DFT results

1. Y3CoZn2 [P4/mmm, No. 123]: PET-OMat-S (machine-learned potential) conventional cell volume (Z = 1) 129.1 Å³, volume per atom 21.51 Å³
2. Ga4Al3P4As3 [R3m, No. 160]: r²SCAN conventional cell volume (hexagonal axes) 898.3 Å³, number of formula units Z 3
3. Ba4ZnCd [Cmmm, No. 65]: r2SCAN+SOC conventional cell volume 548.7 Å³, number of formula units Z 2
4. AgZnVO4 [I-4, No. 82]: CHGNet 0.3.0 (machine-learned potential) conventional cell volume 225.5 Å³, number of atoms in the cell 14
5. CeCu2Si2 [I4/mmm]: r2SCAN0 conventional cell volume 166.3 Å³, number of atoms in the cell 10
6. TiVNb2O8 [Immm, No. 71]: GGA-PBEsol conventional cell volume (Z = 2) 261.5 Å³, volume per atom 10.90 Å³
7. Li2MgSnSe2S2 [Pc, No. 7]: GGA-PBEsol conventional cell volume 381.0 Å³, number of atoms in the cell 16
8. PtPd4Ni4 [I4/mmm, No. 139]: GGA-PBEsol conventional cell volume (18 atoms) 232.7 Å³, volume per atom 12.93 Å³